{"compound": "SrCa5O6", "space_group": "C2/m", "method": "HSE06", "cell volume [Å³]": 346.8, "number of atoms in the cell": 24}
{"compound": "AlIn3N4", "space_group": "P-43m", "method": "r²SCAN+D4", "cell volume [Å³]": 112.1, "number of atoms in the cell": 8}
{"compound": "TaPt3", "space_group": "Pm-3m", "method": "PET-OMat-S (machine-learned potential)", "unit cell volume [Å³]": 63.75, "number of atoms in the cell": 4, "volume per atom [Å³]": 15.94}
{"compound": "Ru4TiO8", "space_group": "C2/m", "method": "PBEsol", "cell volume [Å³]": 296.8, "number of atoms in the cell": 26}
{"compound": "oP10-iron tetraboride", "method": "PET-OMat-S (machine-learned potential)", "cell volume V [Å³]": 71.60, "number of formula units Z": 2}
{"compound": "In2CN", "space_group": "R-3m", "method": "PBE", "cell volume V (hexagonal axes) [Å³]": 163.1, "number of formula units Z": 3}
{"compound": "NaPtCu", "space_group": "Imma", "method": "r2SCAN", "cell volume V (12 atoms) [Å³]": 194.9, "volume per atom [Å³]": 16.24}
{"compound": "Hg3SbI3", "space_group": "Pm", "method": "r2SCAN", "cell volume V (Z = 1) [Å³]": 277.2, "volume per atom [Å³]": 39.61}
{"compound": "PdBr3", "space_group": "C2/m", "method": "optB88-vdW", "volume of the unit cell [Å³]": 436.5, "number of formula units Z": 4, "volume per atom [Å³]": 27.28}
{"compound": "PtNi4Cu4", "space_group": "I4/mmm", "method": "PET-OMat-S (machine-learned potential)", "cell volume V [Å³]": 211.6, "number of formula units Z": 2}
{"compound": "platinum monogermanide", "space_group": "F-43m", "method": "PBE", "unit cell volume [Å³]": 178.3, "number of atoms in the cell": 8}
{"compound": "Rh2PtIn", "space_group": "I4/mmm", "method": "PET-OMAD-S (machine-learned potential)", "volume of the conventional unit cell (Z = 2) [Å³]": 121.2, "volume per atom [Å³]": 15.15}
{"compound": "LaPd2Al2", "space_group": "I4/mmm", "method": "r2SCAN", "volume of the unit cell [Å³]": 198.5, "number of formula units Z": 2}
{"compound": "Hg2Mg3Te5", "space_group": "R3m", "method": "PET-MAD-S 1.6 (machine-learned potential)", "cell volume (hexagonal axes, 30 atoms) [Å³]": 1034}
{"compound": "CoOs2As6", "space_group": "P-1", "method": "r2SCAN", "volume of the unit cell (Z = 2) [Å³]": 297.7}
{"compound": "Ca3AsN", "space_group": "Pnma", "method": "r²SCAN+rVV10", "unit cell volume [Å³]": 422.4, "number of atoms in the cell": 20}